Simulation summary

tetragonal Sc₃PdO [#140] | r²SCAN | Im ε_inter at ħω = 0.5 eV 38 | Im ε_inter at ħω = 0.75 eV 17 | Im ε_inter at ħω = 1 eV 19 | Im ε_inter at ħω = 1.25 eV 17 | Im ε_inter at ħω = 1.5 eV 13 | Im ε_inter at ħω = 2 eV 12